With r²SCAN, we obtain for SrCdB2O5 [C2/c] a Sr-projected mean phonon frequency of 138 cm-1, a Cd-projected mean phonon frequency of 128 cm-1, a B-projected mean phonon frequency of 892 cm-1 and an O-projected mean phonon frequency of 486 cm-1.
Calculations on HgRb6S4 [#186] with r2SCAN+rVV10 and r2SCAN (remark: signs depend on the cell's orientation) yield a piezoelectric constant d15 of 4.0 pC/N, a piezoelectric constant d31 of 10.9 pC/N and a piezoelectric constant d33 of -29.3 pC/N.
With r2SCAN with HSE06 band edges, we obtain for O-site F in monoclinic BiSrO3 (Wyckoff 4e, x = 0.34, y = 0.04, z = 0.24, equilibrated with the competing phases the compound would decompose into) (remark: further charges may be stable) a formation energy (E_F = E_g/2) of 0.84 eV.
With r²SCAN, we obtain for SnFe3Ti2 [#194] a principal EFG component V_zz at the Sn site of -7.42 ×10²¹ V/m² and a tin electric field gradient (EFG) asymmetry parameter of 0.00.
Calculations on Ni5Sc [#191] with r²SCAN yield an E_form of -0.26 eV/atom.
Calculations on Tl2AcSbTe4 [P2/m] with HSE yield a calculated band gap of 0.45 eV.
With DFT-LDA, we obtain for Ag5Pt3 [#65] (sheared by +6.75% between the [100] and [010] axes) an average DOS within approximately ±0.2 eV of the Fermi level of 0.483 states/eV per atom.
With r2SCAN+rVV10 with HSE06 band edges, we obtain for R-3m KErS2(10-11) on Pnma YF3(111), fit 2 (remark: 4f levels left out) a barrier height for holes going from KErS2 to YF3 of 5.05 eV and a barrier height for electrons going from YF3 to KErS2 of -2.06 eV.
Calculations on SbAs5S3Se6 [Cm] (+3% uniaxial strain along [100]) with PET-OMAD-S+D3(BJ) (machine-learned potential) yield a volume of 21.1 Å³/atom.
With r²SCAN, we obtain for Co2Sc5Te [#140] a size of the spin moment per cobalt atom with spin-orbit interaction included of 0.71 Bohr magnetons and a total spin magnetic moment with spin-orbit coupling of 1.11 μB per formula unit.
Calculations on n-type carriers in SnBaGe3O9 [#188] with HSE06 with spin–orbit coupling yield a peak thermoelectric power factor per relaxation time at 300 K of 2.6 ×10¹⁰ W/(m K² s), a peak thermoelectric power factor per relaxation time at 600 K of 7.0 ×10¹⁰ W/(m K² s) and a peak thermoelectric power factor per relaxation time at 900 K of 13 ×10¹⁰ W/(m K² s).
Calculations on La5SbS4 [I4/mmm] with r2SCAN+rVV10 yield a colour parameter L* of 53, a CIE 1976 a* coordinate of -3, a colour coordinate b* of -3 and a C* (CIELAB color) of 4.